DFT results

At the r²SCAN level, hexagonal AuRhZn (No. 194) shows an interband ε2 (0.5 eV) of 30, an interband ε2 (0.75 eV) of 36, an interband ε2 (1 eV) of 32, an interband ε2 (1.25 eV) of 31, an interband ε2 (1.5 eV) of 41 and an interband ε2 (2 eV) of 19.
According to r2SCAN+U, monoclinic Bi2FeHfO6 (No. 14) has an energy above hull of 71 meV/atom, a density of 9.42 g/cm³ and a formation energy with spin-orbit coupling of -1.999 eV/atom.
According to r²SCAN, a neutral O monovacancy (VO) in triclinic silver dimolybdate (under oxygen-rich conditions) has a formation energy of 3.33 eV.
At the r²SCAN level, monoclinic Ba2Cd3O5 (No. 12) shows a shear modulus of 41 GPa and a Young's modulus of 108 GPa.
At the MACE-MPA-0 (machine-learned potential) level, Nb3Pt4 (I4/mmm) shows a formation energy of -0.56 eV/atom.
According to r²SCAN, tetragonal Al2TaZr2 (No. 127) has a net magnetic moment of 0.00 μB/atom.
According to HSE06+D3(BJ), triclinic Ga2O11Si3Sn (No. 1) has a formation energy of -2.32 eV/atom.
According to r²SCAN, Ti6CON (P42nm) has a states at the Fermi level per eV per atom of its element (Ti 3d) of 0.65, a states at the Fermi level per eV per atom of its element (C 2p) of 0.066, a states at the Fermi level per eV per atom of its element (O 2p) of 0.047 and a states at the Fermi level per eV per atom of its element (N 2p) of 0.047.
At the r2SCAN with HSE06 band edges level, Sr3CaHf4O12 (Pm) shows a p type limit above valence band of 1.11 eV and a n type limit below conduction band of 0.31 eV.
At the HSE06 level, orthorhombic AuBiCsRb (No. 40) shows a calculated band gap of 1.34 eV.
According to HSE06, monoclinic AlFeNa2O4 (No. 10) has a sizes of the largest moments within atomic spheres (Fe) of 4.04 μB and a sizes of the largest moments within atomic spheres (O) of 0.21 μB.
According to r²SCAN, tetragonal calcium fluoride (CaF2) (No. 139) has a formation energy of -3.86 eV/atom. When CaF2 (Fm-3m) is measured, the formation enthalpy is -290.2 kcal/mol (291 K, precipitated).
According to r2SCAN+U, rhombohedral Co2Fe3O24P6W (No. 146) has a nearest neighbours (P–O) of 1.50 Å, a nearest neighbours (Fe–O) of 1.91 Å, a nearest neighbours (W–O) of 1.91 Å and a nearest neighbours (Co–O) of 2.11 Å.
According to r²SCAN, monoclinic Ba2Cu4Zn5 (No. 12) has a states at the Fermi level per eV per atom of its element (Ba 5d) of 0.85, a states at the Fermi level per eV per atom of its element (Cu 3d) of 0.080 and a states at the Fermi level per eV per atom of its element (Zn 3d) of 0.006.
At the r2SCAN+rVV10 level, amorphous Zn35Si30W20Sn15 oxide (remark: a learned potential made the glass) shows a Cahill-Pohl minimum thermal conductivity at 300 K of 0.77 W/(m K), a Cahill-Pohl minimum thermal conductivity at high temperature of 0.83 W/(m K), a longitudinal speed of sound of 4.10 km/s and a transverse speed of sound of 2.28 km/s.
At the MACE-MPA-0 (machine-learned potential) level, Au2AsPO8 (P-4) shows a volume of 14.1 Å³/atom.
At the r²SCAN level, tetragonal AgGa2Ir2 (No. 127) shows a reflectance (450 nm) of 43 %, a reflectance (550 nm) of 52 %, a reflectance (633 nm) of 52 % and a reflectance (650 nm) of 53 %.
According to MACE-MPA-0 (machine-learned potential), monoclinic NiPd2Si4 (No. 12) (uniaxial strain ε = +1.6% along [100]) has a volume of 15.0 Å³/atom.
According to r²SCAN, orthorhombic N2OSrW (No. 29) has an electronic permittivity of 7.63, an ionic permittivity of 30.5, a refractive index of 2.76, a birefringence of 0.363, a reflectance below the gap of 0.219 and an electronic polarisability of 10.7 Å³ per formula unit.
According to r²SCAN, La5Nb2O12 (C2/m) has an elastic constant (C46) of 5.9 GPa.
According to r²SCAN, orthorhombic Cu4IrZn (No. 65) has an elastic constant (C11) of 230 GPa, an elastic constant (C12) of 163 GPa, an elastic constant (C13) of 161 GPa, an elastic constant (C22) of 213 GPa, an elastic constant (C23) of 167 GPa and an elastic constant (C33) of 226 GPa.
At the r²SCAN level, monoclinic CdCu2HgMg4Se8 (No. 6) shows a mean distance from the Cu site to its 4 nearest neighbours of 2.454 Å.
According to r2SCAN+rVV10, C14H10N6 (P-1) has a mean Bader basin volume (C) of 10.1 Å³, a mean Bader basin volume (H) of 6.3 Å³ and a mean Bader basin volume (N) of 14.7 Å³.
At the r2SCAN + spin-orbit coupling level, conduction-band electrons in tetragonal Cl4SrZn (No. 88) shows a Seebeck coefficient at 900 K (doping 1e+18 per cm³) of -642 μV/K, a Seebeck coefficient at 900 K (doping 1e+19 per cm³) of -446 μV/K, a Seebeck coefficient at 900 K (doping 1e+20 per cm³) of -267 μV/K and a Seebeck coefficient at 900 K (doping 1e+21 per cm³) of -115 μV/K.